Compound; Symmetry; System; Functional; Remark; Result; lab value
Mg4GaSi3; Pmm2; -; DFT-r2SCAN; -; "mean Bader charge on magnesium atoms 1.58 e; mean Bader charge on gallium atoms -1.42 e; mean Bader charge on silicon atoms -1.64 e"; -
Cd4BeSe5; I-4; Se vacancy, site 2c at 0 0.5 0.25; r²SCAN+rVV10 with HSE06 band edges; -; "transition level (+2/0) above Ev 0.91 eV; transition level (+2/0) below Ec 1.07 eV"; -
ordered Mg0.2Cd0.8Te; R3m; -; r²SCAN+rVV10 and r²SCAN; -; "phonon frequency ω of the mode with the highest Raman intensity 57 cm⁻¹; percentage share of the strongest Raman line in the spectrum's area 25; scattering efficiency of the most intense Raman band 87 ×10⁻⁹ per cm per sr; total Raman scattering efficiency 350 ×10⁻⁹ per cm per sr; mean optical dielectric constant 6.89"; -
RbK2AsBr6; R3; -; r²SCAN+rVV10; -; "conduction-band effective mass parallel to the ab plane 1.9 mₑ; me*[001] 1.3 mₑ"; -
Sb5O7I; P21/c; -; DFT-HSE06; -; calculated bandgap energy 3.56 eV; optical gap = 3.3 eV (2MC, single crystal, 298 K, optical absorption edge)
Ti3InN; Cmmm; (010) face, terminated by half a layer of In, with 2 Ti beneath; DFT-r2SCAN; -; work function φ 4.32 eV; -
Fm-3m Pt(111) on Immm V3B4(112); -; -; r²SCAN+rVV10; -; "ideal work of separation 4.44 J/m2; shortest interatomic distance across the interface 2.06 Å; Φ(Pt) − Φ(V3B4) 1.10 eV"; -
Pt(SeO3)2; Pa-3; -; DFT-r2SCAN; -; "E_hull 0.0 meV atom⁻¹; atomisation energy per atom 3.81 eV per atom; density 5.93 g/cc; heat of formation with spin-orbit effects included -0.729 eV per atom"; -
GaSi2HS; R3m; -; DFT-HSE06; -; calculated bandgap energy 1.85 eV; -
Ti3Fe2Rh; P4/mmm; -; DFT-r2SCAN; -; "elastic tensor component C11 298 GPa; elastic tensor component C12 88.7 GPa; elastic tensor component C13 91.2 GPa; elastic tensor component C33 271 GPa; elastic tensor component C44 70.7 GPa; elastic tensor component C66 73.1 GPa"; -
pyrochlore Nd2Pt2O7; -; -; DFT-r2SCAN; -; bulk modulus 202 GPa; -
(C2H6OS)(CHBr3); Cc; -; r²SCAN+rVV10; -; elastic tensor component C46 1.5 GPa; -
ZrScAg8; P4/m; -; PET-OMat-S (machine-learned potential); -; "Voigt–Reuss–Hill shear modulus 34.41 GPa; Young's modulus (Voigt–Reuss–Hill average) 92.51 GPa; largest normal-mode wavenumber at the simulation cell's Brillouin-zone center 204.0 cm⁻¹; mixing energy relative to ZrAg4 and ScAg4 in the I4/m structure -4.371 meV atom⁻¹; ν_VRH 0.344; isotropic aggregate VP 3.995 km/s"; -
Tl2HfO3; Pnma; (100) face; DFT-r2SCAN; -; surface formation energy 0.33 J/m2; -
Al2MoO6; P42/mnm; at a temperature of 300 K; DFT-r2SCAN; -; "median mean free path of heat-carrying phonons 31 nm; median heat-carrier speed 4.5 km/s; median lifetime of the phonons responsible for heat conduction 6.1 ps"; -
CuInSb2Se5; Cmc21; -; r²SCAN+rVV10 shifted to the HSE06 gap; -; "calculated blueshift of the absorption onset from the bandgap 0.41 eV; direct optical absorption onset E_onset at 10 μm⁻¹ 1.83 eV; α at 589 nm (direct transitions only) 30 per μm; ideal solar cell efficiency for a 0.5 μm thick absorber with direct absorption only 20.4 %"; -
Mg2Rh3Zn; Cmmm; (110) face, Rh-terminated, with Mg, Rh and Zn beneath; DFT-r2SCAN; -; work function φ 4.30 eV; -
CaCo2SbN; Cmcm; -; DFT-r2SCAN; metallic, and in good metals electrons carry most of the heat; "B/G 1.92; longitudinal wave speed cL 4.94 km/s; transverse sound velocity 2.74 km/s; Debye sound velocity vD 3.05 km/s; θ_Debye 364 K; minimum phonon thermal conductivity 0.93 W/(m·K)"; -
K4Ti3S14; C2/c; -; DFT-r2SCAN; -; "S–S nearest-neighbor distance 2.07 Å; closest Ti–S contact distance 2.29 Å; closest K–S contact distance 3.14 Å"; -
CoPS3; C2/m; -; vdW-DF3-opt2; -; "vL 4.33 km/s; shear-wave speed 2.22 km/s; θ_Debye 253 K"; -
CaGaTeO5; C2/c; -; DFT-r2SCAN; -; enthalpy of formation -1.92 eV per atom; -
InMoF6; Fm-3m; -; DFT-HSE06; -; largest absolute integrated magnetization in any Mo atomic sphere 1.77 μ_B; -
TiMn2GaC2; P63/mmc; j: 0.55, double counting: fixed, bands: r2scan, kelvin: 600; r²SCAN+DMFT at 600 K with J = 0.55 eV and a fixed double counting; -; relative DMFT spectral weight of the magnetic ions at the poorer gap edge (taken as 0 for no gap or a gap set by a wide band) 0.00 %; -
cubic GaP(110)/orthorhombic SrBi2Ta2O9(100) stack, lattice match 2; -; -; r²SCAN+rVV10 with HSE06 band edges; -; "valence band offset of GaP with respect to SrBi2Ta2O9 2.07 eV; conduction band offset of GaP with respect to SrBi2Ta2O9 0.550 eV"; -